Simulation summary

r²SCAN run on Sc1.5Lu0.5O3 [Ia-3], random alloy finished: ⟨dNN(Sc–O)⟩ = 2.13 Å, ⟨dNN(Lu–O)⟩ = 2.20 Å
r²SCAN run on CuAl0.75B0.25Se2 [I-42d, No. 122], configurationally random alloy finished: ⟨dNN(Al–Se)⟩ = 2.39 Å, ⟨dNN(B–Se)⟩ = 2.12 Å
r²SCAN run on PtCu2.25Fe0.75 [Pm-3m, No. 221], configurationally random alloy finished: ⟨dNN(Pt–Cu)⟩ = 2.62 Å, ⟨dNN(Pt–Fe)⟩ = 2.61 Å, average first-neighbour Cu–Cu interatomic distance = 2.61 Å, ⟨dNN(Cu–Fe)⟩ = 2.64 Å, average first-neighbour Fe–Fe interatomic distance = 2.61 Å